| crystal | symmetry | functional | result |
|---|---|---|---|
| tetragonal W-Cu-Ni compound WCu<sub>3</sub>Ni<sub>4</sub> | I4/mmm, tetragonal | DFT (PBEsol) | volume of the conventional unit cell (Z = 2) 182.2 Å³ |
| tetragonal Li-Rh-In compound LiRh<sub>4</sub>In<sub>5</sub> | P4/m, tetragonal | r²SCAN+rVV10 | volume of the conventional unit cell 167.7 Å³; number of formula units Z 1 |
| monoclinic V<sub>2</sub>Ni<sub>7</sub>Si (vanadium nickel silicide) | C2/m, monoclinic | DFT (PBE) | volume of the conventional unit cell (Z = 2) 224.8 Å³ |
| hexagonal antiperovskite Ba<sub>3</sub>BiN | - | DFT (r2SCAN) | volume of the conventional unit cell (Z = 2) 343.9 Å³ |